Q: What does r²SCAN give for CaNi4Ga8 (I4/mmm)?
A: The mean Bader basin volume (Ca) is 12.5 Å³, the mean Bader basin volume (Ni) is 13.3 Å³ and the mean Bader basin volume (Ga) is 14.9 Å³.

Q: What does r²SCAN give for HfNi4B4 (P42/nmc)?
A: The mean Bader basin volume (Hf) is 12.2 Å³, the mean Bader basin volume (Ni) is 10.0 Å³ and the mean Bader basin volume (B) is 7.9 Å³.

Task: estimate the r2SCAN+rVV10 result for TaScS₄ (C2/m).
Answer: mean Bader basin volume (Sc) 9.8 Å³, mean Bader basin volume (Ta) 11.8 Å³ and mean Bader basin volume (S) 26.4 Å³

Q: What does r2SCAN+rVV10 give for Ca2SbAs2 (P4/mbm)?
A: The mean Bader basin volume (Ca) is 14.0 Å³, the mean Bader basin volume (Sb) is 31.9 Å³ and the mean Bader basin volume (As) is 31.4 Å³.